Calculated properties

* SnHfO4 (space group P21212, orthorhombic): r2SCANh total moment μ_tot 0.00 μB per formula unit
* RuMg3O5 (space group P-1, triclinic): DFT (r2SCAN) total moment μ_tot 0.00 μB per formula unit